Computed values

r2SCAN predicts that Na5B6C6 [P-31m] (spin-orbit: if heavy) has a logarithmic mean energy of the phonons that couple in r2SCAN, with any correction for spin-orbit coupling of 57.4 meV, a London penetration depth without defects in r2SCAN, with any correction for spin-orbit coupling of 84 nm, a coherence length without defects in r2SCAN, with any correction for spin-orbit coupling of 6 nm, a spread of the superconducting gap over the Fermi surface in r2SCAN, with any correction for spin-orbit coupling of 147 % and a product of λ and the phonons' mean square energy in r2SCAN, with any correction for spin-orbit coupling of 5188 meV².